With r2SCAN, we obtain for RbMgAuS2 (Cmme) a unit-cell volume (Z = 4) of 517.0 Å³ and a volume per atom of 25.85 Å³.
Calculations on Al2PbTe (I-42d) with HSE06+D3 yield a unit-cell volume (Z = 4) of 473.4 Å³.
Calculations on Mg2ScPd2 (C2/m) with HSE03 yield a unit-cell volume of 177.8 Å³ and a number of atoms in the cell of 10.
With r2SCAN+rVV10, we obtain for C2H6BPO3 (P3) a unit-cell volume (Z = 1) of 130.3 Å³.
With MACE-MPA-0 (machine-learned potential), we obtain for KScTi2O6 (C2/c) a unit-cell volume (Z = 4) of 647.5 Å³.
Calculations on SnPb6S3Te4 (Cm) with LDA yield a unit-cell volume of 818.6 Å³, a number of formula units Z of 2 and a volume per atom of 29.24 Å³.
Calculations on Sc2CS (R-3m) with r2SCAN yield a unit-cell volume (hexagonal axes, 12 atoms) of 183.0 Å³.
Calculations on AuAsTe (Pca2_1) with r2SCAN+D3(BJ) yield a unit-cell volume of 308.6 Å³ and a number of atoms in the cell of 12.
With PBEsol, we obtain for CoMgTi4O8 (F-43m) a unit-cell volume of 591.6 Å³ and a number of formula units Z of 4.
Calculations on CuCr3Se5 (Pna2_1) with r2SCAN yield a unit-cell volume of 717.1 Å³ and a number of atoms in the cell of 36.
Calculations on SiAs2S4 (P-42_1m) with r2SCAN+rVV10 yield a unit-cell volume (14 atoms) of 356.7 Å³ and a volume per atom of 25.48 Å³.
With rVV10, we obtain for C6H14F2N2O10Sn2 (P-1) a unit-cell volume of 347.9 Å³ and a number of atoms in the cell of 36.
With PBEsol, we obtain for Ru2GeSb (Pmc2_1) a unit-cell volume of 130.3 Å³, a number of formula units Z of 2 and a volume per atom of 16.29 Å³.
Calculations on SrAgAl (Pmma) with r2SCAN yield a unit-cell volume (12 atoms) of 304.1 Å³.
Calculations on half-Heusler HfIrAs (F-43m) with r2SCAN yield a unit-cell volume of 226.0 Å³, a number of atoms in the cell of 12 and a volume per atom of 18.83 Å³.
Calculations on Y2PtTe (R3m) with LDA yield a unit-cell volume (hexagonal axes, 12 atoms) of 309.0 Å³ and a volume per atom of 25.75 Å³.
With r2SCAN, we obtain for Sr6Te3S2Se (C2) a unit-cell volume of 795.4 Å³, a number of formula units Z of 2 and a volume per atom of 33.14 Å³.
Calculations on CoNiF6 (P4_2nm) with PBE+U yield a unit-cell volume (Z = 2) of 187.4 Å³.
Calculations on platinum diselenide (PtSe2) (P-3m1) with SCAN yield a unit-cell volume of 68.64 Å³ and a number of formula units Z of 1.
With PBEsol, we obtain for Ga2AlP3 (Cc) a unit-cell volume of 485.2 Å³ and a number of formula units Z of 4.
Calculations on CH4N2O (Pnma) with rVV10 (remark: doubtful: two programs disagree under rVV10) yield a unit-cell volume of 253.6 Å³ and a number of formula units Z of 4.
Calculations on Rb2SiAs2F12 (R-3) with r2SCAN yield a unit-cell volume (hexagonal axes) of 916.5 Å³ and a number of formula units Z of 3.
Calculations on Rb2AcBr5 (Pnma) with HSEsol yield a unit-cell volume of 1140 Å³ and a number of formula units Z of 4.
Calculations on Cs2AgPbBr5Cl (I4mm) with PET-OMAD-S (machine-learned potential) yield a unit-cell volume of 674.0 Å³ and a number of formula units Z of 2.